Simulation summary

We ran r2SCAN, with independent particles on Ga2 Mg7 Pd2 (space group C2/m) and found that its extinction coefficient κ of the film at a wavelength of 248 nm is 2.20 and its real part of the film's complex refractive index at 248 nm is 0.77.